DFT results

cotunnite-type SnCl2 (Pnma) by HSE06 → volume of the conventional unit cell (12 atoms) 362.2 Å³
Be2Cu2O5 (P2_1) by r²SCAN → conventional cell volume 644.4 Å³, number of atoms in the cell 72
ScLuO3 (R-3c) by PBE → conventional cell volume (hexagonal axes) 396.4 Å³, number of formula units Z 6
copper aluminate (P-42m) by PBEsol → unit cell volume 81.64 Å³, number of formula units Z 1
Na6CS (R-3m) by AM05 → unit cell volume (hexagonal axes, 24 atoms) 478.0 Å³
gold(III) oxide (Fdd2) by PBEsol+D3 → volume of the conventional unit cell 522.3 Å³, number of formula units Z 8
ZrYb2S4 (Cmmm) by r²SCAN → volume of the unit cell (Z = 2) 328.3 Å³
Ti3HfC2N2 (I4/mmm) by vdW-DF → cell volume V 174.5 Å³, number of formula units Z 2, volume per atom 10.90 Å³